With r2SCAN, we obtain for NbAgNa<sub>2</sub>S<sub>4</sub> (I-42m) an energy above the convex hull of 40 meV atom⁻¹, an energy of cohesion of 3.94 eV atom⁻¹ and a mass per unit volume of 3.62 g/cm3.
Calculations on GaIn<sub>2</sub>Ba<sub>8</sub> (C2/m) with r2SCAN (remark: metallic, and in good metals electrons carry most of the heat) yield a bulk/shear modulus ratio of 1.57, a speed of sound (longitudinal) of 2.42 km/s, a transverse speed of sound of 1.42 km/s, a mean sound speed of 1.57 km/s, a Debye characteristic temperature of 131 K and a minimum lattice thermal conductivity of 0.23 W/m-K.